First-principles data

* Fe2(CO3)3 (R3): r2SCAN+U formation energy -1.49 eV atom⁻¹
* orthorhombic La-Zn-Al compound La3Zn3Al2 (Cmcm): r2SCAN meta-GGA real part of the dielectric function at 633 nm -3.0, dielectric loss factor ε″ at 633 nm wavelength 26
* tetragonal Ge1 S2 (P4_2/nmc), scandium substitutional on germanium, 1 in 8: HISS (remark: doubtful) net spin magnetisation per cell 1 Bohr magnetons
* hexagonal Ta-Au-Al compound Ta2AuAl3 (P6_3/mmc): r2SCAN meta-GGA abs(CQ) for Al 0.500 MHz, highest NQR transition frequency for Al 0.146 MHz
* niobium titanium tantalum oxide glass (Nb0.36Ti0.36Ta0.28O2.32): r2SCAN+rVV10 (remark: a learned potential made the glass) density 5.131 g/cc, Young's modulus (Y) 81.606 GPa, cation coordination number (mean) 5.560, average bond length 1.944 Å, formation energy relative to the pure elements -3.030 eV atom⁻¹
* I4/mmm Pt2Si(112) on a P6/mmm YB2(10-11) substrate, lattice match 3: r2SCAN+rVV10 separation work 2.92 J/m2, closest atomic contact across the interface 2.23 Å, contact potential difference Φ(Pt2Si) − Φ(YB2) 2.04 eV
* trigonal cesium thallium tungsten chloride (CsTlWCl6) (P312): r2SCAN+U+rVV10 splitting between the top valence band and the next same-spin band 0.34 eV
* CuAu(101) on SiO2(100) (rutile structure): r2SCAN+rVV10 (remark: this method failed a lab check: a work of adhesion's change between two substrates) ideal work of separation (W_sep) 0.37 J/m2, work of adhesion Wad (at most 2γ_metal) 0.37 J/m2, equilibrium contact angle 137 °
* Sc2Pd3 (Cmcm): r2SCAN meta-GGA Sc 3d partial density of states at the Fermi level per eV per Sc atom 0.64, Pd 4d partial density of states at the Fermi level per eV per Pd atom 0.14
* cubic gallium aluminum antimonide (Ga3AlSb4) (P-43m), antimony-on-gallium antisite defect, in the growth that favours it most: r2SCAN+rVV10 with HSE06 band edges (remark: further charges may be stable) formation energy in the +2 charge state with the Fermi level at the valence band maximum 0.74 eV, formation energy in the +1 charge state with the Fermi level at the valence band maximum 1.06 eV, formation energy in the 0 charge state with the Fermi level at the valence band maximum 1.95 eV
* GaAl6BN8 (P-4m2), +2% biaxial strain in the (001) plane: r2SCAN meta-GGA lowest q = 0 optical phonon frequency ν_opt (minus sign if imaginary) 220.7 cm-1, mean phonon thermal conductivity κph at a temperature of 300 K 51.57 W/m-K, lattice thermal conductivity perpendicular to the c axis at 300 K 53.15 W/m-K, lattice thermal conductivity in the c direction at 300 K 48.41 W/m-K, mean κ_lat of the monoisotopic crystal at T = 300 K 52.64 W/m-K
* LuNb6Cl18 (R-3): r2SCAN+rVV10 elastic shear modulus 18.2 GPa, Young's modulus (Y) 43.5 GPa, Poisson ratio (ν) 0.19, density 3.69 g/cc, bulk modulus 23.3 GPa, universal anisotropy 0.79
* TlHoSe2 (R-3m): r2SCAN+rVV10 average self-force constant of Tl 26 N/m, average self-force constant of Ho 118 N/m, average self-force constant of Se 86 N/m
* monoclinic Cl1 Rb1 Se2 Th1 (P2_1/m): r2SCAN+rVV10 shifted to the HSE06 gap direct absorption edge (α = 1 μm⁻¹) 3.51 eV, computed absorption threshold measured from the band-gap energy 0.26 eV, direct absorption edge (α = 10 μm⁻¹) 3.69 eV, coefficient of direct absorption for 589 nm light 0.00 per μm, ideal solar cell efficiency η (thickness L = 0.5 μm, direct absorption) 1.2 %
* cubic Mo-Ir compound Mo3Ir (Pm-3n), -2% uniaxial strain along [111]: TPSS density of states N(E) averaged over approximately EF ± 0.2 eV 1.135 states/eV per atom
* KBiF6 (R-3): r2SCAN meta-GGA (remark: without LO-TO splitting) highest phonon wavenumber at q = 0 (without LO–TO splitting) 550 cm-1
* triclinic Ba1 Cu2 S3 Se1 Si1 (P1): r2SCAN meta-GGA stiffness matrix element C24 -5.9 GPa, stiffness matrix element C25 0.3 GPa, stiffness matrix element C26 1.9 GPa, stiffness matrix element C34 -0.3 GPa, stiffness matrix element C35 -0.2 GPa, stiffness matrix element C36 -0.9 GPa
* monoclinic chromium vanadium sulfide (CrV2S4) (C2/m): r2SCAN meta-GGA elastic shear modulus 61.9 GPa, Young's modulus (Y) 149 GPa, Poisson ratio (ν) 0.20, density 4.08 g/cc, bulk modulus 83.5 GPa, universal anisotropy 0.23
* monoclinic Ag4 S4 Si1 (C2): r2SCAN meta-GGA n for E ∥ (θ = 75° from z, φ = 0° from x) 2.514, n for E ∥ (θ = 15° from z, φ = 180° from x) 2.778, n (E ∥ b) 2.833
* monoclinic barium magnesium hydride (Ba2Mg3H10) (C2/m), at 600 K: r2SCAN meta-GGA frequency below which phonons contribute 50% of κL in 100 nm grains 53 cm-1, frequency below which phonons contribute 90% of κL in 100 nm grains 352 cm-1
* cubic Be3 I1 Li4 O12 P3 (P-43n): r2SCAN meta-GGA B0 74 GPa
* monoclinic gallium chromium oxide (GaCrO3) (C2/c): r2SCAN+U magnetic moment per atom 0.00 μB per atom
* tetragonal zirconium lead oxide (ZrPbO4) (I4_1/a), (110) slab, 7.4 Å film: WC E_vac − E_VBM 6.20 eV
* Ca4Si2O7F2 (P21/c), at 300 K: r2SCAN meta-GGA phonon frequency below which 50% of the heat is carried 62 cm-1, phonon frequency below which 90% of the heat is carried 321 cm-1
* triclinic Cs1 Ga1 O10 P2 U1 (P-1): r2SCAN meta-GGA avg. Bader vol. (Cs) 37.9 Å3, avg. Bader vol. (Ga) 8.7 Å3, avg. Bader vol. (U) 14.5 Å3, avg. Bader vol. (P) 2.8 Å3, avg. Bader vol. (O) 17.3 Å3
* rhombohedral Ba2 La2 O12 W2 Zn1 (R-3): r2SCAN meta-GGA energy above the convex hull 4 meV/atom, cohesive energy of the solid 6.31 eV atom⁻¹, density 7.60 g/cc, heat of formation with spin-orbit effects included -2.970 eV atom⁻¹
* rhombohedral Ba-Sr-Zn compound BaSrZn2 (R3m): DFT-LDA mean atomic volume 33.2 Å^3/atom
* Zr3P (P42/n): r2SCAN meta-GGA density 6.41 g/cc, decomposition energy (negative if stable) -49 meV/atom, cohesive energy of the solid 6.06 eV atom⁻¹, electronic density of states at the Fermi level N(EF) 0.72 per eV per atom
* monoclinic Mg1 O10 P2 Ti2 (P2_1/c): HSE06 hybrid DFT mean atomic volume 11.6 Å^3/atom
* Tb2PtZn (Fm-3m), (111) surface: r2SCAN meta-GGA E_vac − EF 3.26 eV
* tetragonal zirconium palladium phosphide (ZrPd5P) (P4/mmm): r2SCAN meta-GGA free-carrier plasma frequency 2.79 eV, Fermi-surface rms average of vF 3.63 ×10⁵ m/s, product of electrical resistivity ρ and carrier mean free path λ 25.4 ×10⁻¹⁶ Ω m², lowest Drude plasma frequency 2.73 eV, maximum plasma energy ħω_p 2.82 eV, resistivity–mean free path product along the best axis 22.5 ×10⁻¹⁶ Ω m²
* NiRhTaO6 (P42nm): r2SCAN+U highest lattice vibrational frequency 819 cm-1, first moment of the normalized phonon density of states 374 cm-1, first-moment Debye temperature 717 K, largest gap in the vibrational density of states (VDOS) 81 cm-1, zero-point energy 69.5 meV/atom, cV(298 K) 0.384 J g⁻¹ K⁻¹